{"formula": "hexagonal Cs2AgAuS2", "sg": "P-6m2", "case": "0% unlike-species pairs, P-6m2 ordering", "xc": "MS1", "computed energy gap [eV]": 0.00}
{"formula": "tetragonal Y2Ni3P4", "sg": "P-4m2", "xc": "r2SCAN", "density of electronic states at ε_F [per eV per atom]": 0.31}
{"formula": "rhombohedral LaRuPd2Ga4", "sg": "R-3m", "xc": "r2SCAN", "ρλ along the worst axis [×10⁻¹⁶ Ω m²]": 48.7}
{"formula": "orthorhombic Y2Au", "sg": "Pnma", "xc": "r2SCAN", "energy below which phonons contribute half of the electrical resistivity at 77 K [meV]": 9.1}
{"formula": "tetragonal La4Cu3O4Se4", "sg": "I-42m", "xc": "r2SCAN", "volume-normalised absorption cross-section of a small spherical particle in water over 400–700 nm [μm²/μm³]": 1.9, "volume-normalised absorption cross-section of a small spherical particle in water over 700–1350 nm [μm²/μm³]": 1.3}
{"formula": "tetragonal B2SeS2", "sg": "I4_1md", "xc": "r2SCAN", "optical dielectric constant": 6.17, "lattice contribution to the static dielectric constant": 0.95, "index of refraction": 2.48, "double refraction": 0.092, "below-bandgap Fresnel reflectance": 0.181, "electronic polarizability volume [Å³ per formula unit]": 12.0}
{"formula": "tetragonal Y5Ir4Ge10", "sg": "P4/mbm", "xc": "r2SCAN", "Y-4d N(E_F) per eV per Y atom": 0.41, "Ir-5d N(E_F) per eV per Ir atom": 0.37, "Ge-4s N(E_F) per eV per Ge atom": 0.027, "Ge-4p N(E_F) per eV per Ge atom": 0.23}
{"formula": "rhombohedral MnZr2TiS6", "sg": "R3", "xc": "r2SCAN", "second-order elastic constant C11 [GPa]": 124, "second-order elastic constant C12 [GPa]": 52.0, "second-order elastic constant C13 [GPa]": 61.8, "second-order elastic constant C33 [GPa]": 137, "second-order elastic constant C44 [GPa]": 39.5, "second-order elastic constant C14 [GPa]": -7.5}
{"formula": "monoclinic CmSbBr6", "sg": "C2", "xc": "r2SCAN+rVV10", "total magnetic moment [μB per formula unit]": 7, "saturation magnetic polarisation J_s [T]": 0.29}
{"formula": "Ta2V3Ru", "sg": "R-3m", "xc": "r2SCAN", "real part ε_1 of the complex permittivity for 633 nm light": 5.8, "Im(ε) at 633 nm": 43}
{"formula": "triclinic K2Cu3(SeO3)4", "sg": "P-1", "xc": "HSE06", "computed E_g (direct) [eV]": 3.62}
{"formula": "tetragonal ZnMnSn", "sg": "P4/nmm", "xc": "AM05", "remark": "not the ground state", "magnetic moment per atom [Bohr magnetons per atom]": 0.74}
{"formula": "hafnium tin carbide MAX phase", "experiment": "bulk modulus 169 GPa (MAX phase)", "xc": "vdW-DF-cx", "bulk modulus K [GPa]": 151}
{"formula": "orthorhombic DyNiSn", "sg": "Pnma", "xc": "r2SCAN", "density of electronic states at ε_F [per eV per atom]": 0.53}
{"formula": "MgPd12In3", "sg": "P4/mmm", "xc": "r2SCAN", "ε_2 at 3 eV excluding the intraband (Drude) term": 9.5, "ε_2 at 5 eV excluding the intraband (Drude) term": 5.0}
{"formula": "tetragonal Zr5NbZn4", "sg": "P4/mmm", "xc": "r2SCAN", "shear modulus [GPa]": 38.5, "Young's modulus E [GPa]": 104, "Poisson's coefficient ν": 0.35, "mass density [g/cm3]": 7.14, "bulk modulus under hydrostatic loading [GPa]": 112, "universal anisotropy index A^U": 3.0}